beta-BiI, temperature: 600, bands: hse06, doping: 20
functional: Boltzmann transport with scattering in proportion to the density of states (r2SCAN's bands fitted to HSE06's, without spin-orbit coupling)
Seebeck coefficient with 10²⁰ electrons per cm³ at 600 K, with scattering in proportion to the density of states: -47 μV/K
Seebeck coefficient with 10²⁰ holes per cm³ at 600 K, with scattering in proportion to the density of states: 150 μV/K